{"compound": "AlGaBN₃", "space_group": "P1, triclinic", "method": "DFT (r2SCAN)", "volume of the unit cell [Å³]": 780.0, "number of atoms in the cell": 78}
{"compound": "B2 HgMg", "method": "r2SCAN+rVV10", "volume of the unit cell [Å³]": 40.38, "number of formula units Z": 1, "volume per atom [Å³]": 20.19}
{"compound": "Mo₂Se₃Te", "space_group": "P-1, triclinic", "method": "rVV10", "volume of the unit cell (12 atoms) [Å³]": 277.5}
{"compound": "SnPb2GeSe8", "space_group": "P2/m", "method": "rVV10", "volume of the unit cell [Å³]": 353.4, "number of atoms in the cell": 12}
{"compound": "Bi₃Mg₄Li₄As", "space_group": "P-43m, cubic", "method": "DFT (PBEsol)", "volume of the unit cell (12 atoms) [Å³]": 287.2}
{"compound": "ZrHf₃O₈", "space_group": "Pmmm, orthorhombic", "method": "MACE-MPA-0 (machine-learned potential)", "volume of the unit cell [Å³]": 132.2, "number of formula units Z": 1, "volume per atom [Å³]": 11.02}
{"compound": "Ga₂Al₂P₃Bi", "space_group": "P3m1, trigonal", "method": "DFT (PBEsol)", "volume of the unit cell (8 atoms) [Å³]": 181.5}
{"compound": "BaTiRhP2", "space_group": "F222", "method": "HSE12", "volume of the unit cell (20 atoms) [Å³]": 408.9}
{"compound": "AcSb₅O₁₂", "space_group": "R-3m, rhombohedral", "method": "DFT (r2SCAN)", "volume of the unit cell (hexagonal axes) [Å³]": 791.1, "number of formula units Z": 3}
{"compound": "AlIn₄N₂Sb₃", "space_group": "R3m, rhombohedral", "method": "DFT (PBE)", "volume of the unit cell (hexagonal axes, Z = 3) [Å³]": 787.6}
{"compound": "Ga₂Hg₃Ag₁₂Mg₃", "space_group": "R32, rhombohedral", "method": "DFT (PBEsol)", "volume of the unit cell (hexagonal axes) [Å³]": 1061, "number of formula units Z": 3, "volume per atom [Å³]": 17.68}
{"compound": "titanium arsenide (TiAs)", "space_group": "P-6m2, hexagonal", "method": "DFT-LDA", "volume of the unit cell (Z = 1) [Å³]": 33.11}
{"compound": "Nb₅Ti₂", "space_group": "C2/m, monoclinic", "method": "DFT (PBE)", "volume of the unit cell (14 atoms) [Å³]": 250.2, "volume per atom [Å³]": 17.87}
{"compound": "Nb₂BiCuO₆", "space_group": "Pmm2, orthorhombic", "method": "DFT (PBEsol)", "volume of the unit cell (10 atoms) [Å³]": 119.3}
{"compound": "AlMnRu₂", "space_group": "P4/mmm, tetragonal", "method": "DFT (r2SCAN)", "volume of the unit cell [Å³]": 52.84, "number of atoms in the cell": 4}
{"compound": "Zn₂Cu₆N", "space_group": "Fm-3m, cubic", "method": "HISS", "volume of the unit cell [Å³]": 432.5, "number of atoms in the cell": 36}
{"compound": "Al₂GaSb₃", "space_group": "P3m1, trigonal", "method": "DFT (r2SCAN)", "volume of the unit cell (6 atoms) [Å³]": 174.9}
{"compound": "Sr2PdLiAs2", "space_group": "Amm2", "method": "MACE-MPA-0 (machine-learned potential)", "volume of the unit cell [Å³]": 286.9, "number of formula units Z": 2}
{"compound": "TaAsO₆Te", "space_group": "P2₁, monoclinic", "method": "r2SCAN+rVV10", "volume of the unit cell [Å³]": 262.8, "number of atoms in the cell": 18, "volume per atom [Å³]": 14.60}
{"compound": "AlIn₃NP₃", "space_group": "P3m1, trigonal", "method": "MACE-MPA-0 (machine-learned potential)", "volume of the unit cell [Å³]": 176.3, "number of formula units Z": 1}
{"compound": "Al₃GaIn₂As₆", "space_group": "C222, orthorhombic", "method": "DFT (r2SCAN)", "volume of the unit cell [Å³]": 589.7, "number of atoms in the cell": 24, "volume per atom [Å³]": 24.57}
{"compound": "VMo2", "space_group": "P-3m1", "method": "PET-OMat-S (machine-learned potential)", "volume of the unit cell [Å³]": 44.91, "number of formula units Z": 1, "volume per atom [Å³]": 14.97}
{"compound": "Al₅Ag₃", "space_group": "Amm2, orthorhombic", "method": "MACE-MPA-0 (machine-learned potential)", "volume of the unit cell [Å³]": 267.6, "number of formula units Z": 2, "volume per atom [Å³]": 16.72}
{"compound": "KBaI3", "space_group": "Pnma", "method": "WC", "volume of the unit cell [Å³]": 940.7, "number of atoms in the cell": 20, "volume per atom [Å³]": 47.04}
{"compound": "La2LuNiAl3Ge2", "space_group": "Amm2", "method": "DFT (r2SCAN)", "volume of the unit cell (Z = 2) [Å³]": 377.6}
{"compound": "W₂LaSi₂C", "space_group": "P4/mmm, tetragonal", "method": "DFT (PBEsol)", "volume of the unit cell [Å³]": 96.32, "number of atoms in the cell": 6}
{"compound": "Fe2BiSbO8", "space_group": "Immm", "method": "DFT (r2SCAN)", "remark": "not the ground state", "volume of the unit cell (Z = 2) [Å³]": 278.1}
{"compound": "Li₂FeHP₂O₈", "space_group": "P2₁, monoclinic", "method": "r2SCAN+U", "volume of the unit cell [Å³]": 280.8, "number of atoms in the cell": 28}
{"compound": "Ca₃SrF₈", "space_group": "Pm-3m, cubic", "method": "DFT (PBEsol)", "volume of the unit cell [Å³]": 167.1, "number of formula units Z": 1}
{"compound": "In₃ClBr₂", "space_group": "P-6m2, hexagonal", "method": "DFT (r2SCAN)", "volume of the unit cell (6 atoms) [Å³]": 207.1}
{"compound": "Ni₂Lu Laves phase", "space_group": "Fd-3m, cubic", "method": "optPBE-vdW", "volume of the unit cell (24 atoms) [Å³]": 357.4, "volume per atom [Å³]": 14.89}
{"compound": "Os₃CrB₈", "space_group": "P6₃/mmc, hexagonal", "method": "DFT (r2SCAN)", "volume of the unit cell (24 atoms) [Å³]": 209.0}